First-principles data

With r2SCAN, we obtain for trigonal GaGeO3 (#162) (-3.6% uniaxial strain along [11-20], other dimensions held) a total (electronic + ionic) dielectric constant of 8.7.
Calculations on orthorhombic Ca2LaRh (#62) with r2SCAN yield a width of the hyperbolic region of 0.00 eV and an average interband ε₂ between 800 and 2500 nm of 34.
With r2SCAN+rVV10, we obtain for triclinic Al2TeS5 (#1) a rigidity modulus of 10 GPa and a Young's modulus (Y) of 27 GPa.
Calculations on orthorhombic HfPd2 (#63) with r2SCAN yield a reflectance at 450 nm of 43 %, a reflectance at 550 nm of 47 %, a reflectance at 633 nm of 47 % and a reflectance at 650 nm of 48 %.
With r2SCAN, we obtain for monoclinic ScHf2NbC4 (#10) an electronic DOS at the Fermi energy of 0.13 per eV per atom.
With LDA, we obtain for Rb2AsPS4 (P1) a ΔHf of -0.73 eV atom⁻¹.
With r2SCAN, we obtain for cubic CuCoCr4S8 (#216) a wavelength of the reflectance dip of 680 nm and a dip reflectivity R_dip of 24 %.
With HSE06, we obtain for rhombohedral Ba3La3YTe8 (#166) a calculated energy band gap of 0.00 eV.